DFT results

| Formula | Space group | Functional | E(VB) − E(VB−1) in the spin channel of the valence-band maximum [eV] |
|---|---|---|---|
| rhombohedral Cl₉Cs₃MgMn₂ | R3m, rhombohedral | r2SCAN+U+rVV10 | 0.01 |
| orthorhombic Ca₇IrN₆ | Ibam, orthorhombic | r2SCAN | 0.00 |
| trigonal ClCrTe | P3m1, trigonal | r2SCAN+rVV10 | 0.00 |
| trigonal IrK₃O₅ | P3₁21, trigonal | r2SCAN | 0.00 |
| trigonal Cl₉Fe₂Rb₃ | P3̄m1, trigonal | r2SCAN+U+rVV10 | 0.00 |
| RbYMnSe3 | Cmcm | r2SCAN+rVV10 | 0.00 |
| SbCNS3F6 | P-1 | r2SCAN+rVV10 | 0.01 |